Simulation summary

Crystal	Space group	Method	Result
ordered TaW₀.₈Mo₀.₂	P4/mmm, #123	r2SCAN	volume of the conventional unit cell 167.5 Å³; number of atoms in the cell 10
Cr2 O5 Ti1	Cmcm, #63	r²SCAN+U	cell volume V 353.6 Å³; number of atoms in the cell 32
VZn3	Pm-3m	PBEsol	unit cell volume 53.16 Å³; number of atoms in the cell 4
As5 Co1 Ti10	I422, #97	r2SCAN	volume of the unit cell (32 atoms) 491.8 Å³
ordered In₀.₅Al₀.₅N	P3m1, #156	LDA	unit cell volume 50.13 Å³; number of atoms in the cell 4
Ca1 Pb4 Te5	I4/m, #87	PBEsol	unit-cell volume 662.9 Å³; number of atoms in the cell 20; volume per atom 33.15 Å³
ZrTe	P-6m2	PBE	unit cell volume 49.21 Å³; number of atoms in the cell 2
Ba2 Ni3 O12 Te2	R3, #146	r²SCAN+U	unit cell volume (hexagonal axes) 825.4 Å³; number of atoms in the cell 57; volume per atom 14.48 Å³
Sb1 Y1 Zn5	P4/mmm, #123	HSE06	unit cell volume 145.4 Å³; number of formula units Z 1
Ba6Rh2AsI3	C2/m	r²SCAN+rVV10	unit-cell volume 921.6 Å³; number of formula units Z 2; volume per atom 38.40 Å³
LiB	P63/mmc	r2SCAN	conventional cell volume (Z = 2) 43.13 Å³
C3 Ta2 Zr1	P-3m1, #164	r2SCAN	unit cell volume 70.08 Å³; number of formula units Z 1
Mg1 Pt2 V1	P4/mmm, #123	r2SCAN	unit cell volume (Z = 1) 59.88 Å³
Cr2 Cs1 Fe1 O8	P-3, #147	r²SCAN+U	unit cell volume 200.4 Å³; number of formula units Z 1; volume per atom 16.70 Å³
Co1 Pb2	I4/mcm, #140	PET-OMat-S (machine-learned potential)	cell volume V 261.5 Å³; number of atoms in the cell 12
La1 Rb1 Te3 Zn1	Cmcm, #63	r²SCAN+rVV10	volume of the conventional unit cell (24 atoms) 869.5 Å³